Calculated properties

Crystal; Space group; Method; Modulus of rigidity [GPa]; Young modulus [GPa]; Transverse contraction ratio; D_calc [g/cm³]; Bulk modulus of elasticity [GPa]; Ranganathan–Ostoja-Starzewski anisotropy index
Ti6CSb; R-3; DFT (r2SCAN); 78.3; 196; 0.25; 5.38; 133; 0.05
C₁₆H₁₂CuN₄O₄; C2/c, #15; r2SCAN+rVV10; 7.1; 17.7; 0.24; 1.78; 11.1; 2.2
Ti3SiN; Cmcm; DFT (r2SCAN); 120; 296; 0.24; 4.74; 187; 0.54
Fe₁₀O₁₁; P-1, #2; r2SCAN+U; 65.0; 172; 0.32; 5.57; 160; 0.21